DFT results

anosovite-type Ta₃N₅ | DFT (r2SCAN) | vibrational free energy (50 K) 74 meV/atom | vibrational free energy (100 K) 73 meV/atom | vibrational free energy (200 K) 64 meV/atom | vibrational free energy (298 K) 48 meV/atom | vibrational free energy (600 K) -36 meV/atom | vibrational free energy (1000 K) -201 meV/atom
Cs₂K₂CdAs₂ [No. 166] | r2SCAN+rVV10 | energy above hull 9 meV/atom | cohesive energy 2.09 eV/atom | density 3.38 g/cm³
Cs₃Sr₂NpO₆ [No. 12] | DFT (r2SCAN) | net moment 0.17 μB per atom
Ta₂CrCu [No. 123] | DFT (PBEsol) (remark: without LO-TO splitting) | top optical phonon 272 cm⁻¹
Na₃SmBr₆ [No. 148], valence-band holes | r2SCAN with spin–orbit coupling | highest power factor over relaxation time (300 K) 8.6 ×10¹⁰ W/(m K² s) | highest power factor over relaxation time (600 K) 11 ×10¹⁰ W/(m K² s) | highest power factor over relaxation time (900 K) 12 ×10¹⁰ W/(m K² s)
amorphous Zr79Al21 | DFT (r2SCAN) (remark: a learned potential made the glass) | density 5.926 g/cm³ | mean coordination 12.14 | mean bond length 3.133 Å | formation energy -0.104 eV/atom
IrMn₇ [No. 225], +1% uniaxial strain along [001], other dimensions held | DFT (PBEsol) (remark: doubtful) | density of states within about 0.2 eV of the Fermi level 1.537 states/eV per atom
TaC [No. 194], started as NiAs type | LAK | energy of formation -0.33 eV per atom [measured: TaC (cubic face-centered, Fm-3m): formation enthalpy -34 kcal/mol]
GaTaO4 [Pna21] | DFT (r2SCAN) | elastic constant (C11) 300 GPa | elastic constant (C12) 161 GPa | elastic constant (C13) 133 GPa | elastic constant (C22) 332 GPa | elastic constant (C23) 181 GPa | elastic constant (C33) 360 GPa
La₃Pt₇Cu₂ [No. 166] | DFT (r2SCAN) | nearest neighbours (Pt–Cu) 2.59 Å | nearest neighbours (Pt–Pt) 2.72 Å | nearest neighbours (La–Pt) 3.15 Å | nearest neighbours (La–Cu) 3.17 Å
Y₅SbP₄ [No. 71], +2.25% shear strain between [010] and [001] | DFT (PBEsol) | lowest optical phonon at the zone centre (negative if imaginary) 71.94 cm⁻¹
In₄Ga₃AlAs₈ [No. 6], neutral gallium antisite on the arsenic site (site 2 of 8), 32-atom cell, from the pure elements | r2SCAN+SOC (remark: doubtful: it includes the strain energy of another functional's geometry) | defect formation energy 2.10 eV
NbO2 [C2/m], (20-1) surface, ending in NbO over O | DFT (r2SCAN) | work function 3.70 eV
SnGeTe₂ [No. 160] | phonons at Γ and the response to a field (r2SCAN+rVV10) | static permittivity, as AMSET was given it 157.7 | polar phonon's effective energy 17 meV
Ti₁₀VSb₅ [No. 5], neutral vacancy on the titanium sublattice (15-fold site), 32-atom cell | DFT (LDA) | density of states within about 0.4 eV of the Fermi level 1.107 states/eV per atom
Pb3Hf2O7 [I4/mmm], on the lattice of Ba3Hf2O7 | hybrid DFT (HSE06) | lowest optical phonon at the zone centre (negative if imaginary) -123.4 cm⁻¹
YNiGe3 [Cmmm], compare: mixture | PBEsol against the same mixture relaxed again | energy in PBEsol above the mixture of its competing phases -34 meV per atom
ScCo₄Al [No. 216] | DFT (r2SCAN) | electrons per atom (filled shells, Sc 3d) 2.1 | band centre from the Fermi level (filled shells, Sc 3d) -2.46 eV | electrons per atom (filled shells, Co 3d) 7.8 | band centre from the Fermi level (filled shells, Co 3d) -2.75 eV | electrons per atom (filled shells, Al 3p) 2.6 | band centre from the Fermi level (filled shells, Al 3p) -3.58 eV
Sr₂Au₂InGa₅ [No. 5] | PET-OMat-S (machine-learned potential) | bulk modulus 53 GPa
HfNbGeC [No. 164] | DFT (r2SCAN) | mean Bader basin volume (Hf) 12.9 Å³ | mean Bader basin volume (Nb) 13.2 Å³ | mean Bader basin volume (Ge) 21.5 Å³ | mean Bader basin volume (C) 12.7 Å³
Ca₆Al₇O₁₆F [No. 122] | Boltzmann equation in r2SCAN | share of the lattice thermal conductivity that is tunnelling between modes at 300 K by the Boltzmann equation in r2SCAN 55.94 % | mean width of the phonons, as a share of their frequency, in r2SCAN at 300 K 4.1 %
BaCaCdSe₃ [No. 63] | DFT (r2SCAN) | static permittivity 13.5
orthorhombic LaTiO3 [Pnma] | r2SCAN+U shifted to the HSE06 gap | calculated onset above band gap 0.18 eV | onset of direct absorption at 10 per μm 2.34 eV | direct absorption at 589 nm 1.4 per μm | efficiency of an ideal solar cell 0.5 μm thick by direct absorption 18.9 %
Rb₅Se₃ [No. 87] | r2SCAN+rVV10 | electron mass (along c) 0.19 m_e
LaScW₂Fe₂ [No. 53], 2 + 2 superlattice | DFT (PBEsol) | energy of formation 0.16 eV per atom
RbBaYCl₆ [No. 163] | r2SCAN+rVV10 | field gradient Vzz (Rb) 2.04 ×10²¹ V/m² | field gradient's asymmetry (Rb) 0.00 | quadrupole coupling size (Rb) 6.59 MHz | highest NQR line (Rb) 3.29 MHz | field gradient Vzz (Ba) 6.83 ×10²¹ V/m² | field gradient's asymmetry (Ba) 0.00
AgAlSnTe₄ [No. 82] | r2SCAN+rVV10 and r2SCAN | electron Frohlich coupling 0.333 | electron polaron binding 6.6 meV | electron polaron mass 0.39 m_e | hole Frohlich coupling 0.363 | hole polaron binding 7.2 meV | hole polaron mass 0.48 m_e
C₆N₄ [No. 215] | rVV10 (remark: doubtful: two programs disagree under rVV10) | energy relative to the P21/c structure -150.7 meV/atom
Y₃O₃S [No. 148], at 600 K | DFT (r2SCAN) | frequency below which heat is carried (50%) 72 cm-1 | frequency below which heat is carried (90%) 163 cm-1
SnSi₄C [No. 156], boron-on-carbon substitution, 1 in 4 | hybrid DFT (HSE06) | calculated widest gap near the Fermi level 0.497 eV | calculated gap between filled and empty levels 0.000 eV
LiRb₂N [No. 115] | mTASK | density of states within about 0.4 eV of the Fermi level 0.529 states/eV per atom
Tl₂MnF₆ [No. 225] | r2SCAN+U | mean spins with what they induce (Mn) 3 μB